When FeSnF4 (P-1, no. 2) is calculated with r2SCAN+U, the conventional cell volume (12 atoms) is 167.2 Å³. When HfScGe2Sb2 (Imma, no. 74) is calculated with r2SCAN, the unit cell volume is 503.4 Å³ and the number of formula units Z is 4. When MgAg2SnS4 (I-42m, no. 121) is calculated with r2SCAN+D3(BJ), the conventional cell volume is 375.7 Å³ and the number of formula units Z is 2. We ran PET-OMAD-S (machine-learned potential) on Ga2PAs (Ima2) and found that its unit-cell volume is 683.8 Å³ and its number of atoms in the cell is 32. We ran HSE06 on CaCdO2 (Pnma, no. 62) and found that its unit cell volume (16 atoms) is 219.5 Å³. When ordered ZnSe0.75S0.25 (R3m, no. 160) is calculated with r2SCAN, the cell volume (hexagonal axes, 24 atoms) is 526.1 Å³. When BaHgGe2O6 (P-1, no. 2) is calculated with r2SCAN, the volume of the unit cell is 917.4 Å³ and the number of formula units Z is 6. We ran r2SCAN+rVV10 on CaMgCu2P2 (P-3m1, no. 164) and found that its conventional cell volume is 98.94 Å³ and its number of atoms in the cell is 6. We ran PBE on ordered Ta0.5Nb0.5VO5 (Pm, no. 6) and found that its volume of the unit cell (14 atoms) is 187.0 Å³. When PbTiO2Se (P4/mmm) is calculated with PBEsol, the cell volume V (Z = 1) is 80.88 Å³. When ordered Hf0.5Zr0.5S1.5Te0.5 (Cm, no. 8) is calculated with r2SCAN+D3(BJ), the cell volume V (12 atoms) is 301.7 Å³. We ran MACE-MPA-0 (machine-learned potential) on SmY (P63/mmc, no. 194) (remark: not the ground state) and found that its unit-cell volume (Z = 2) is 132.1 Å³. We ran HSE06 on Re2S2TeSe (Imm2) and found that its unit cell volume (24 atoms) is 479.9 Å³. We ran r2SCAN+U+rVV10 on MnMoTeO6 (P21212, no. 18) and found that its cell volume is 239.8 Å³ and its number of formula units Z is 2. We ran r2SCAN on Sc2Ti3Ge4 (Pnma, no. 62) and found that its volume of the conventional unit cell (Z = 4) is 623.5 Å³. When Sn7Ge9O24 (R3) is calculated with r2SCAN, the unit-cell volume (hexagonal axes, 120 atoms) is 1836 Å³. We ran SevenNet-l3i5 (machine-learned potential) on ordered Sn0.625Si0.375 (P-43m, no. 215) and found that its volume of the unit cell (8 atoms) is 236.5 Å³. We ran Stillinger-Weber (force field) on CdZn2S3 (P3m1, no. 156) and found that its cell volume V is 128.1 Å³ and its number of atoms in the cell is 6. We ran r2SCAN on SnMo2F8 (P-1, no. 2) and found that its unit-cell volume is 370.3 Å³ and its number of atoms in the cell is 22. When ZnHgB4C2Si2 (Pm) is calculated with LDA, the volume of the unit cell is 125.7 Å³ and the number of formula units Z is 1. When Li9BiSb2 (Immm, no. 71) is calculated with PET-MAD-S 1.6 (machine-learned potential), the cell volume V is 428.5 Å³ and the number of formula units Z is 2. When potassium hexafluorocobaltate(III) (Fm-3m, no. 225) is calculated with PBEsol, the unit cell volume is 664.9 Å³ and the number of formula units Z is 4. We ran SevenNet-0 (machine-learned potential) on Y4Ag2ZnGa (R-3m, no. 166) and found that its volume of the unit cell (hexagonal axes) is 571.4 Å³ and its number of atoms in the cell is 24. When AcRuSi (P4/nmm, no. 129) is calculated with r2SCAN, the unit-cell volume (6 atoms) is 145.0 Å³ and the volume per atom is 24.17 Å³.